First-principles data

PET-MAD gives the (105) facet of tetragonal ThNi2Bi2Y2O4 (I4/mmm) a machine learning force field (MLFF) energy of nondissociative CO2 adsorption at MLFF-relaxed geometries of -0.80 eV.